Computed values

Ba4La4Cu4O18B3 (#25) / DFT-r2SCAN / energy above hull 76 meV/atom / cohesive energy 5.95 eV/atom / states at Fermi level 0.05 per eV per atom / unenhanced Sommerfeld coefficient 4.3 mJ/(mol K²) / density 5.88 g/cm³
Al3Fe4Si (#123) / DFT-r2SCAN / energy above hull 30 meV/atom / cohesive energy 4.49 eV/atom / states at Fermi level 0.38 per eV per atom / unenhanced Sommerfeld coefficient 7.20 mJ/(mol K²) / density 5.82 g/cm³
NbTa2HfC4 (#10) / DFT-r2SCAN / energy above hull 11 meV/atom / cohesive energy 8.19 eV/atom / states at Fermi level 0.30 per eV per atom / unenhanced Sommerfeld coefficient 5.60 mJ/(mol K²) / density 12.36 g/cm³ / formation energy with spin-orbit coupling -0.793 eV/atom
Sn5Ga2La4 (#10) / DFT-r2SCAN / energy above hull 10 meV/atom / cohesive energy 4.24 eV/atom / states at Fermi level 0.30 per eV per atom / unenhanced Sommerfeld coefficient 7.7 mJ/(mol K²) / density 6.81 g/cm³ / formation energy with spin-orbit coupling -0.816 eV/atom
Zn4Pd2Sr (#136) / DFT-r2SCAN / energy above hull 6 meV/atom / cohesive energy 2.77 eV/atom / states at Fermi level 0.30 per eV per atom / unenhanced Sommerfeld coefficient 4.97 mJ/(mol K²) / density 7.57 g/cm³
GaFeNi2 (#123) / DFT-r2SCAN / energy above hull 50 meV/atom / cohesive energy 4.41 eV/atom / states at Fermi level 0.39 per eV per atom / unenhanced Sommerfeld coefficient 3.68 mJ/(mol K²) / density 8.65 g/cm³
L21 AlHfPd2 / DFT-r2SCAN / energy above hull 0.0 meV/atom / cohesive energy 5.37 eV/atom / states at Fermi level 0.55 per eV per atom / unenhanced Sommerfeld coefficient 5.16 mJ/(mol K²) / density 10.67 g/cm³ / formation energy with spin-orbit coupling -0.834 eV/atom
AmSe2I2 (P-1) / r2SCAN+rVV10 / energy above hull 66 meV/atom / cohesive energy 3.16 eV/atom / states at Fermi level 0.30 per eV per atom / unenhanced Sommerfeld coefficient 3.60 mJ/(mol K²) / density 6.21 g/cm³ / formation energy with spin-orbit coupling -0.995 eV/atom
Pd4Zr3P4 (#6) / DFT-r2SCAN / energy above hull 12 meV/atom / cohesive energy 5.34 eV/atom / states at Fermi level 0.11 per eV per atom / unenhanced Sommerfeld coefficient 2.9 mJ/(mol K²) / density 7.36 g/cm³
Pb2Cd2EuSr (#156) / DFT-r2SCAN / energy above hull 2 meV/atom / cohesive energy 2.52 eV/atom / states at Fermi level 0.11 per eV per atom / unenhanced Sommerfeld coefficient 1.56 mJ/(mol K²) / density 8.16 g/cm³ / formation energy with spin-orbit coupling -0.578 eV/atom
PtYCa (#62) / DFT-r2SCAN / energy above hull 10 meV/atom / cohesive energy 4.88 eV/atom / states at Fermi level 0.84 per eV per atom / unenhanced Sommerfeld coefficient 5.94 mJ/(mol K²) / density 6.88 g/cm³ / formation energy with spin-orbit coupling -0.901 eV/atom
InPdSr3 (#12) / DFT-r2SCAN / energy above hull 79 meV/atom / cohesive energy 2.83 eV/atom / states at Fermi level 0.43 per eV per atom / unenhanced Sommerfeld coefficient 5.00 mJ/(mol K²) / density 4.47 g/cm³
Pt4Rh3Ni2 (#12) / DFT-r2SCAN / energy above hull 30 meV/atom / cohesive energy 5.42 eV/atom / states at Fermi level 1.16 per eV per atom / unenhanced Sommerfeld coefficient 24.66 mJ/(mol K²) / density 15.98 g/cm³ / formation energy with spin-orbit coupling -0.052 eV/atom
Ag4O3 (C2/c) / DFT-r2SCAN / energy above hull 17 meV/atom / cohesive energy 2.99 eV/atom / states at Fermi level 0.20 per eV per atom / unenhanced Sommerfeld coefficient 3.36 mJ/(mol K²) / density 7.09 g/cm³
CuPdLa2As2O2 (#115) / DFT-r2SCAN / energy above hull 7 meV/atom / cohesive energy 5.40 eV/atom / states at Fermi level 0.36 per eV per atom / unenhanced Sommerfeld coefficient 6.80 mJ/(mol K²) / density 7.12 g/cm³
Al4Ir5Fe (#123) / DFT-r2SCAN / energy above hull 7 meV/atom / cohesive energy 6.33 eV/atom / states at Fermi level 0.20 per eV per atom / unenhanced Sommerfeld coefficient 4.7 mJ/(mol K²) / density 13.9 g/cm³ / formation energy with spin-orbit coupling -0.843 eV/atom